Simulation summary

GdNO$_5$H$_2$ in P2$_1$, No. 4 was studied in HSEsol, where its calculated direct gap E$_g$^dir equals 5.73 eV.
Cr4Se3S3 in R3 was studied in DFT-r2SCAN, where its calculated direct gap E$_g$^dir equals 0.76 eV.